Computed values

| Compound | Space group | Functional | Energy above the convex hull [meV/atom] | Cohesive energy [eV/atom] | Fermi-level density of states [per eV per atom] | γ_band [mJ/(mol K²)] | Crystallographic density D_x [g/cm^3] |
|---|---|---|---|---|---|---|---|
| CaNi2Cu4 | I4/mmm | r2SCAN | 77 | 3.87 | 0.51 | 8.40 | 7.36 |